r2SCAN+U gives NiIrO4 in No. 65 a shear modulus of 87.1 GPa, a Young's modulus of 227 GPa, a Poisson ratio of 0.30, a density of 8.42 g/cm³, a hydrostatic bulk modulus of 186 GPa and a universal anisotropy index of 2.2.

r2SCAN+rVV10 gives SrMg2CrN4(010) surface in No. 31 (film 11.2 angstroms in thickness) a surface electron affinity of 2.7 eV.

r2SCAN+rVV10 with HSE06 band edges predicts that a missing Se atom in Mg3Te2Se in No. 9 (in the growth limit that most favours this defect) (remark: further charges may be stable) has a formation energy with Fermi level at valence band top (charge +2) of -1.20 eV, a formation energy with Fermi level at valence band top (charge +1) of 0.34 eV, a formation energy with Fermi level at valence band top (charge 0) of 1.70 eV, a formation energy with Fermi level at valence band top (charge -1) of 4.65 eV and a formation energy with Fermi level at valence band top (charge -2) of 8.24 eV.

r2SCAN+rVV10 gives La3AsPO in P21/m (remark: metallic, and in good metals electrons carry most of the heat) a bulk over shear modulus of 1.68, a longitudinal sound speed of 4.50 km/s, a transverse sound speed of 2.59 km/s, a mean sound speed of 2.88 km/s, a Debye temperature of 285 K and a minimum lattice thermal conductivity of 0.60 W/(m K).

r2SCAN shifted to the HSE06 gap predicts that NbAsO4 in P21 has a refractive index at long wavelengths of 1.98, an electronic permittivity of 3.90, a refractive index at 589 nm of 2.04, a birefringence at long wavelengths of 0.117, a birefringence at 589 nm of 0.137 and a Abbe number of 22.

a calculation of effective masses (r2SCAN on HSE06's structure, without spin-orbit coupling) gives Mg2SnGeP4 in No. 82 a holes' distance to the next band at their edge of 0.12 eV.

r2SCAN gives YCu8Zn3 in No. 156 a states at the Fermi level of 0.40 per eV per atom.

r2SCAN predicts that Sm2MgSe4 in No. 227 has a density of 5.17 g/cm³ and an energy above competing phases of 37 meV/atom.

r2SCAN predicts that Ta2C in No. 62 has a states at Fermi level with spin-orbit coupling of 0.16 per eV per atom and a cohesive energy with spin-orbit coupling of 8.25 eV/atom. In the lab, Ta2C (hexagonal) shows a cohesive energy of 8.58 eV per atom (atomization energy from thermochemical data at 298 K).

r2SCAN gives Ca2BeSi2O7 in No. 113 (remark: without LO-TO splitting) a highest zone-center phonon frequency of 1015 cm⁻¹.

r2SCAN predicts that Y4Ni3Zn in No. 25 has a shear modulus of 22.0 GPa, a Young's modulus of 60.0 GPa, a Poisson ratio of 0.37, a density of 5.96 g/cm³, a hydrostatic bulk modulus of 74.5 GPa and a universal anisotropy index of 0.72.

r2SCAN+rVV10 predicts that Ag2GeSiSe4 in Pmn21 has a nearest neighbours (Si–Se) of 2.26 Å, a nearest neighbours (Ge–Se) of 2.52 Å and a nearest neighbours (Ag–Se) of 2.62 Å.

r2SCAN predicts that RbLiCuF6 in Imma has an electrons per atom (filled shells, Rb 4p) of 6.0, a band centre from the valence band top (filled shells, Rb 4p) of -7.30 eV, an electrons per atom (filled shells, Cu 3d) of 8.6, a band centre from the valence band top (filled shells, Cu 3d) of -4.28 eV, an electrons per atom (filled shells, F 2p) of 5.6 and a band centre from the valence band top (filled shells, F 2p) of -2.15 eV.

r2SCAN+rVV10 gives Tl2Mn2SbSe6 in C2/m a volume of 26 Å³ per atom.

r2SCAN predicts that La4Ge3Si in No. 25 has an elastic constant (C44) of 38.9 GPa, an elastic constant (C55) of 31.3 GPa and an elastic constant (C66) of 72.8 GPa.

r2SCAN gives Mn2FeGaN in No. 12 a nearest neighbours (Fe–N) of 1.93 Å, a nearest neighbours (Mn–N) of 1.97 Å and a nearest neighbours (Mn–Ga) of 2.69 Å.